DFT results

Ca4Mg3H14 (P-62m)
functional: HSE06
calculated band gap: 4.2 eV

Ca2Ni4GeP3 (P-4m2)
functional: r²SCAN
Ca 3d PDOS at E_F (states/eV/Ca atom): 0.28
Ni 3d PDOS at E_F (states/eV/Ni atom): 0.66
Ge 4s PDOS at E_F (states/eV/Ge atom): 0.11
Ge 4p PDOS at E_F (states/eV/Ge atom): 0.25
P 3p PDOS at E_F (states/eV/P atom): 0.41

TbCuIn (P-62m)
functional: r²SCAN
formation energy: -0.5 eV/atom

Cu1 Pd12 Y4 (Im-3m, cubic)
functional: r²SCAN
400–700 nm absorption cross section per volume of a sphere in water in the small-particle limit: 11 μm²/μm³
700–1350 nm absorption cross section per volume of a sphere in water in the small-particle limit: 3.2 μm²/μm³

trigonal Te(10-10)/tetragonal PdSe(100)
functional: r²SCAN+rVV10 with HSE06 band edges
VBO (Te relative to PdSe): 0.62 eV
CBO (Te relative to PdSe): 0.12 eV

Cu1 Er1 S2 (Pnma, orthorhombic)
functional: r²SCAN
ν of the strongest IR band: 194 cm^-1
I_IR of the strongest band: 503 km/mol
IR intensity summed over all modes: 1423 km/mol
maximum polar-mode LO frequency ω_LO: 372 cm^-1

In1 Pa1 Pb2 (P4/mmm, tetragonal)
functional: r²SCAN
atomic volume: 27 Å³ per atom

Y2WMoSi2C (Cm)
functional: r²SCAN
remark: metallic, and in good metals electrons carry most of the heat
B/G: 1.86
longitudinal sound velocity: 6.02 km/s
S-wave velocity V_S: 3.37 km/s
mean sound speed: 3.75 km/s
Debye characteristic temperature: 430 K
minimum lattice thermal conductivity κ_min: 1.1 W/m·K

Ag2 Cl8 Na1 Os1 (P2/m, monoclinic)
functional: r²SCAN+rVV10
Os-site μ_spin magnitude (incl. SOC): 1.22 Bohr magnetons

Ag1 F6 Pb1 Rb2 (Fm-3m, cubic)
functional: r²SCAN
V_zz(Rb): 0.00 ×10²¹ V/m²
V_zz(Ag): 0.00 ×10²¹ V/m²
V_zz(Pb): 0.00 ×10²¹ V/m²
V_zz(F): 9.37 ×10²¹ V/m²
F-site field-gradient asymmetry parameter: 0.00

Cu1 Fe1 Ni2 Ru2 (C2, monoclinic)
functional: GGA-PBEsol
remark: not the ground state
formation energy: 0.2 eV/atom

Pb2 S1 Se2 Zn1 (Cmc2_1, orthorhombic)
functional: GGA-PBEsol
calculated band gap: 0.9 eV